First-principles data

- Sr2CrN3(001) surface (space group P-1, no. 2), 12.1 Å film: HISS surface electron affinity (EA) 1.51 eV
- Nb3B2 (space group P4/mbm, no. 127), dilute N_B defect: r2SCAN (remark: with a chemical potential of -1.78 eV for the replaced atom) heat of solution with respect to the pure elemental solute -0.79 eV
- La4AsP2O (space group Cmcm): r2SCAN+rVV10 n(As 4p) per atom summed over filled states 3.9, normalized first moment of the occupied As 4p projected density of states about E_F -2.20 eV, n(P 3p) per atom summed over filled states 3.8, normalized first moment of the occupied P 3p projected density of states about E_F -2.51 eV, n(O 2p) per atom summed over filled states 4.7, normalized first moment of the occupied O 2p projected density of states about E_F -4.72 eV
- CsNpF6 (space group R-3, no. 148): r2SCAN Np magnetic moment 1.77 μ_B
- Ca8Ga2Si (space group C2/m): r2SCAN electric field gradient V_zz at Ga -4.78 ×10²¹ V/m², EFG asymmetry parameter η at the Ga site 0.81, Ga quadrupolar coupling magnitude 19.8 MHz, Ga NQR frequency ν_NQR (highest line) 10.9 MHz
- YPtAl (space group P-62m): r2SCAN cell volume per atom 19.6 Å3/atom
- La8ZnGa2 (space group C2/m): r2SCAN elastic constant C11 51.4 GPa, elastic constant C12 16.8 GPa, elastic constant C13 28.3 GPa, elastic constant C22 56.4 GPa, elastic constant C23 36.7 GPa, elastic constant C33 47.8 GPa
- V2MnIr2CuAl2 (space group P-4m2, no. 115): r2SCAN n(Cu 3d) per atom summed over filled states 9.7, normalized first moment of the occupied Cu 3d projected density of states about E_F -3.59 eV, n(Al 3p) per atom summed over filled states 2.6, normalized first moment of the occupied Al 3p projected density of states about E_F -4.15 eV
- Sc3Sn (space group P63/mmc, no. 194), on the lattice of Ti3Sn: HSE06 lowest zone-center optical phonon frequency (negative if imaginary) -68.13 cm⁻¹
- Tl2In10Sn3Te19 (space group C2, no. 5): r2SCAN+rVV10 a-axis lattice thermal conductivity at 300 K (r2SCAN, phonon BTE) 0.29 W/m·K, b-axis κ_l at T = 300 K obtained by solving the BTE with the r²SCAN functional 0.24 W/m·K, c-axis lattice thermal conductivity at 300 K from the Boltzmann transport equation with r2SCAN 0.22 W/m·K, phonon mean free path at 50% cumulative lattice thermal conductivity at 300 K (BTE, r2SCAN) 25.7 nm, average lattice thermal conductivity κ_L at 300 K without isotope scattering (Boltzmann transport equation, r2SCAN) 0.25 W/m·K, Γ_4ph/Γ_total of heat-carrying phonons at 300 K (r2SCAN, BTE) 17.2 %
- CaY6Se8 (space group Fm-3m, no. 225): r2SCAN+rVV10 electric field gradient V_zz at Ca 0.00 ×10²¹ V/m², electric field gradient V_zz at Y 0.80 ×10²¹ V/m², EFG asymmetry parameter η at the Y site 0.64
- GaZr4N3 (space group P63/mmc, no. 194): r2SCAN rms displacement of Ga along c at 298 K 0.059 angstrom, rms vibrational amplitude of gallium in a direction perpendicular to c at 298 K 0.112 angstrom, rms displacement of Zr along c at 298 K 0.055 angstrom, rms vibrational amplitude of zirconium in a direction perpendicular to c at 298 K 0.055 angstrom, rms displacement of N along c at 298 K 0.065 angstrom, rms vibrational amplitude of nitrogen in a direction perpendicular to c at 298 K 0.062 angstrom
- Hf3NbO8 (space group Cmmm, no. 65): PBEsol lattice parameter a 7.085 angstrom, b-axis length 9.992 angstrom, unit-cell parameter c 3.540 angstrom, mass density 10.02 g/cm³, average nearest-neighbor distance ⟨d_NN⟩ 2.159 angstrom
- InAl3P3As (space group P3m1): PBEsol lowest zone-center optical phonon frequency (negative if imaginary) 53.55 cm⁻¹
- SrLaPdPt (space group Amm2): r2SCAN plasma frequency ω_p 3.93 eV, RMS Fermi velocity 5.20 ×10⁵ m/s, bulk resistivity × electron mean free path 17.5 ×10⁻¹⁶ Ω m², minimum plasma frequency 3.51 eV, plasma frequency along the direction where it is highest 4.17 eV, ρ × λ (best axis) 16.1 ×10⁻¹⁶ Ω m²
- HgZn3S2Te2 (space group R3m): M05-2X computed electronic band gap 2.41 eV